Computed values

With r2SCAN, we obtain for monoclinic Ba3Au2Al4 (space group C2/m) a free-carrier plasma energy without interband screening of 2.76 eV, a minimum unscreened plasma energy over polarizations of 1.82 eV, an energy of the lowest-lying plasmon of 9.30 eV, a −ε_1/ε_2 at 633 nm of 0.22, a solar absorptance α_s (opaque) of 45 % and a T_vis of a 10 nm film of 37 %.
With r2SCAN, we obtain for tetragonal Hf2CoZn (space group P4/mmm) a free-carrier plasma energy without interband screening of 2.51 eV, a minimum unscreened plasma energy over polarizations of 1.87 eV, an energy of the lowest-lying plasmon of 15.43 eV, a solar absorptance α_s (opaque) of 48 %, a T_vis of a 10 nm film of 23 % and a spectral width of the hyperbolic regime of 0.00 eV.
Calculations on Hf3CoPd2Zn3 (space group P-62m) with r2SCAN yield a free-carrier plasma energy without interband screening of 2.20 eV, a minimum unscreened plasma energy over polarizations of 1.65 eV, an energy of the lowest-lying plasmon of 12.51 eV, a solar absorptance α_s (opaque) of 46 %, a T_vis of a 10 nm film of 24 % and a spectral width of the hyperbolic regime of 0.00 eV.
With r2SCAN, we obtain for Sc3Ir2Zn3 (space group P-62m) a free-carrier plasma energy without interband screening of 4.28 eV, a minimum unscreened plasma energy over polarizations of 4.04 eV, an energy of the lowest-lying plasmon of 13.24 eV, a −ε_1/ε_2 at 633 nm of 0.47, a solar absorptance α_s (opaque) of 35 % and a T_vis of a 10 nm film of 28 %.
Calculations on tetragonal La2MgZn3Ga4 (space group P-4m2) with r2SCAN yield a free-carrier plasma energy without interband screening of 4.41 eV, a minimum unscreened plasma energy over polarizations of 3.81 eV, an energy of the lowest-lying plasmon of 13.17 eV, a −ε_1/ε_2 at 633 nm of 0.10, a solar absorptance α_s (opaque) of 40 % and a T_vis of a 10 nm film of 20 %.
With r2SCAN, we obtain for WMo (space group Cm) a free-carrier plasma energy without interband screening of 7.60 eV, an energy of the lowest-lying plasmon of 10.72 eV, a solar absorptance α_s (opaque) of 36 %, a T_vis of a 10 nm film of 16 %, a spectral width of the hyperbolic regime of 0.00 eV and an absorptive part ε_2 of the interband dielectric function averaged from 800 to 2500 nm of 20.
Calculations on tetragonal Pd9Ag2Sb (space group P4/mmm) with r2SCAN yield a free-carrier plasma energy without interband screening of 3.23 eV, a minimum unscreened plasma energy over polarizations of 3.10 eV, a −ε_1/ε_2 at 633 nm of 0.55, a solar absorptance α_s (opaque) of 32 %, a T_vis of a 10 nm film of 25 % and a spectral width of the hyperbolic regime of 0.00 eV.
Calculations on orthorhombic Zr3N (space group Cmme) with r2SCAN yield a free-carrier plasma energy without interband screening of 2.35 eV, a minimum unscreened plasma energy over polarizations of 2.18 eV, an energy of the lowest-lying plasmon of 16.75 eV, a −ε_1/ε_2 at 633 nm of 0.17, a solar absorptance α_s (opaque) of 41 % and a T_vis of a 10 nm film of 23 %.
With r2SCAN, we obtain for tetragonal V5CrGa2 (space group I4/mmm) a free-carrier plasma energy without interband screening of 2.70 eV, a minimum unscreened plasma energy over polarizations of 1.39 eV, an energy of the lowest-lying plasmon of 18.60 eV, a solar absorptance α_s (opaque) of 40 %, a T_vis of a 10 nm film of 14 % and a spectral width of the hyperbolic regime of 0.01 eV.
With r2SCAN, we obtain for Ca2Cu15Ag2 (space group R-3m) a free-carrier plasma energy without interband screening of 5.72 eV, a minimum unscreened plasma energy over polarizations of 5.30 eV, an energy of the lowest-lying plasmon of 7.79 eV, a −ε_1/ε_2 at 633 nm of 1.3, a solar absorptance α_s (opaque) of 24 % and a T_vis of a 10 nm film of 39 %.
With r2SCAN, we obtain for tetragonal HfNiRh2 (space group P4/mmm) a free-carrier plasma energy without interband screening of 4.94 eV, a minimum unscreened plasma energy over polarizations of 4.73 eV, an energy of the lowest-lying plasmon of 10.12 eV, a solar absorptance α_s (opaque) of 43 %, a T_vis of a 10 nm film of 20 % and a spectral width of the hyperbolic regime of 0.00 eV.
Calculations on MgVIr2 (space group P4/mmm) with r2SCAN yield a free-carrier plasma energy without interband screening of 6.11 eV, a minimum unscreened plasma energy over polarizations of 5.37 eV, an energy of the lowest-lying plasmon of 17.68 eV, a solar absorptance α_s (opaque) of 39 %, a T_vis of a 10 nm film of 18 % and a spectral width of the hyperbolic regime of 0.00 eV.
Calculations on tetragonal LaCu3Zn (space group I4mm) with r2SCAN yield a free-carrier plasma energy without interband screening of 4.26 eV, a minimum unscreened plasma energy over polarizations of 3.94 eV, an energy of the lowest-lying plasmon of 11.90 eV, a −ε_1/ε_2 at 633 nm of 0.94, a solar absorptance α_s (opaque) of 32 % and a T_vis of a 10 nm film of 35 %.
With r2SCAN, we obtain for tetragonal Y5Au2Sb (space group I4/mcm) a free-carrier plasma energy without interband screening of 2.11 eV, a minimum unscreened plasma energy over polarizations of 1.92 eV, an energy of the lowest-lying plasmon of 13.22 eV, a −ε_1/ε_2 at 633 nm of 0.22, a solar absorptance α_s (opaque) of 47 % and a T_vis of a 10 nm film of 40 %.
Calculations on trigonal Nb3GaCN (space group P-3m1) with r2SCAN yield a free-carrier plasma energy without interband screening of 3.91 eV, a minimum unscreened plasma energy over polarizations of 1.99 eV, an energy of the lowest-lying plasmon of 17.49 eV, a −ε_1/ε_2 at 633 nm of 0.07, a solar absorptance α_s (opaque) of 38 % and a T_vis of a 10 nm film of 15 %.
With r2SCAN, we obtain for rhombohedral CoGa4 (space group R-3m) a free-carrier plasma energy without interband screening of 6.07 eV, a minimum unscreened plasma energy over polarizations of 3.48 eV, an energy of the lowest-lying plasmon of 14.55 eV, a −ε_1/ε_2 at 633 nm of 0.03, a solar absorptance α_s (opaque) of 34 % and a T_vis of a 10 nm film of 12 %.